Calculated properties

formula & symmetry & system & method & remark & result & measured \\
\hline
AcInSe2 & P21/m, #11 & keeping the AcInTe2 lattice & DFT (PBEsol) & - & lowest optical phonon at the zone centre (negative if imaginary) 27.56 cm⁻¹; mean electronic relative permittivity 10.21; long-wavelength refractive index (mean over directions) 3.195 & - \\
ZrIr3(110) (Pm-3m)/BP(110) (F-43m) interface & - & - & r2SCAN+rVV10 & this method failed a lab check: work of separation & work of separation 4.09 J/m² & - \\
(11-20)-oriented VGe2 surface & P6222, #180 & 4.0-Å-thick slab & DFT (PBEsol) & - & surface energy 1.40 J/m² & - \\
ordered Cd0.8Mg0.2Te & I-4m2, #119 & - & rev-vdW-DF2 & - & hole mass (harmonic mean over directions) 0.197 m_e & - \\
FeI2Br & Imm2, #44 & - & hybrid DFT (HSE06) & - & sizes of the largest moments within atomic spheres (Fe) 3.84 μB; sizes of the largest moments within atomic spheres (I) 0.20 μB; sizes of the largest moments within atomic spheres (Br) 0.18 μB & - \\
C26H20Eu2N4O18 & P-1 & - & r2SCAN+rVV10 & - & energy above hull 280 meV/atom; cohesive energy 5.23 eV/atom; density 2.31 g/cm³ & - \\
PdTe5 & P2/m & +3.6% shear strain between [100] and [010] & PET-OMAD-S (machine-learned potential) & - & lowest optical phonon at the zone centre (negative if imaginary) 62.96 cm⁻¹ & - \\
Nb5V5Pd2 & Pmmm, #47 & (1,1) superlattice & OFR2 & - & formation energy -0.01 eV per atom & - \\
YMnW2O8 & P1, #1 & - & r2SCAN+U shifted to the HSE06 gap & - & refractive index at long wavelengths 2.24; electronic permittivity 5.03; refractive index at 589 nm 2.32; birefringence at long wavelengths 0.122; birefringence at 589 nm 0.346; onset of direct absorption at 1 per μm 1.76 eV & - \\
SrMg5Sn3 & Cmcm, #63 & - & DFT (r2SCAN) & - & field gradient Vzz (Sr) 3.97 ×10²¹ V/m²; field gradient's asymmetry (Sr) 0.20; quadrupole coupling size (Sr) 29.3 MHz; highest NQR line (Sr) 4.86 MHz & - \\
CuxAg1−xAlTe2 (x = 0.625) & I-42d, #122 & random alloy & hybrid DFT (HSE06) & - & calculated band gap 2.17 eV & - \\
La4TiO4Se4 & C2/m, #12 & - & DFT (r2SCAN) & - & formation energy -2.98 eV per atom & - \\
C3H3MnNaO6 & P213, #198 & - & r2SCAN+U+rVV10 & - & energy above hull 138 meV/atom; density 1.90 g/cm³ & - \\
GaAs(110) (F-43m)/BN(110) (F-43m) interface, lattice match 2 & - & - & r2SCAN+rVV10 & - & work of separation 0.147 J/m²; shortest distance across 2.15 Å; interface dipole -0.0224 eV & - \\
C36 MgNi2 & - & - & DFT (r2SCAN) & - & mean Bader charge (Mg) 1.59 e; mean Bader charge (Ni) -0.80 e & - \\
Zr5In3C & P63/mcm, #193 & - & DFT (r2SCAN) & - & shear modulus 63 GPa; Young's modulus 158 GPa & - \\
Ti2GaSi & Amm2, #38 & - & DFT (r2SCAN) & - & volume 15.6 Å³ per atom & - \\
LaNiRuAs2 & P4/nmm, #129 & - & DFT (r2SCAN) & - & quadrupole coupling size (Ni) 3.43 MHz; highest NQR line (Ni) 1.72 MHz; field gradient Vzz (Ru) -0.48 ×10²¹ V/m²; field gradient's asymmetry (Ru) 0.00; quadrupole coupling size (Ru) 5.38 MHz; highest NQR line (Ru) 1.61 MHz & - \\
TiVMoMn & F-43m, #216 & - & DFT (r2SCAN) & - & states at the Fermi level 0.94 per eV per atom & - \\
K6H2ClF3 & Cm & - & SevenNet-0 (machine-learned potential) & - & bulk modulus 19 GPa & - \\
Cr2FeB2 & Cmmm, #65 & - & DFT (r2SCAN) & - & nearest neighbours (B–B) 1.75 Å; nearest neighbours (Cr–B) 2.15 Å; nearest neighbours (Fe–B) 2.19 Å & - \\
SmN & Fm-3m, #225 & - & DFT (r2SCAN) & - & formation energy -1.73 eV per atom & formation enthalpy -330 kJ/mol (rock salt) \\
AgSn2Te3 & Immm, #71 & - & r2SCAN+rVV10 & - & states at Fermi level with spin-orbit coupling 0.34 per eV per atom & - \\
Na3Fe(CO3)(PO4) & P21/m, #11 & - & r2SCAN+U & - & bulk modulus 72 GPa & - \\
Cs3BiBr6 & P42/m & - & hybrid DFT (HSE06) & - & calculated least direct gap 4.35 eV; calculated band gap with spin-orbit coupling 3.22 eV; calculated least direct gap with spin-orbit coupling 3.30 eV & - \\
LaY6In & P4/mmm, #123 & - & DFT (r2SCAN) & - & field gradient Vzz (La) 4.38 ×10²¹ V/m²; field gradient's asymmetry (La) 0.00; quadrupole coupling size (La) 21.8 MHz; highest NQR line (La) 4.68 MHz; field gradient Vzz (In) 3.53 ×10²¹ V/m²; field gradient's asymmetry (In) 0.00 & - \\
Ti8Mo2Os & C2/m, #12 & - & DFT (r2SCAN) & - & colour CIELAB (L*) 77; colour CIELAB (a*) 0.00; colour CIELAB (b*) -1; colour CIELAB (C*) 1 & - \\
C16H6Cl2N4 & P21/c, #14 & at a pressure of 2 GPa & DFT (r2SCAN) & - & electron effective mass 1.89 electron masses & - \\
amorphous Hf84Al10La6 oxide & - & - & r2SCAN+rVV10 & a learned potential made the glass & density 8.903 g/cm³; Young's modulus 145.514 GPa; mean coordination of the cations 6.353; mean bond length 2.118 Å; formation energy -3.696 eV/atom & - \\
In2Al5P3Sb4 & R3m, #160 & - & hybrid DFT (HSE06) & doubtful: it includes the strain energy of another functional's geometry & formation energy -0.32 eV per atom & - \\
Sn2Ge3SeTe4 & R3m, #160 & - & rVV10 & - & lowest optical phonon at the zone centre (negative if imaginary) 30.97 cm⁻¹ & - \\
C11H10N2O2S2 & P-1, #2 & - & r2SCAN+rVV10 & - & elastic constant (C45) 3.6 GPa; elastic constant (C46) -1.3 GPa; elastic constant (C56) -3.1 GPa & - \\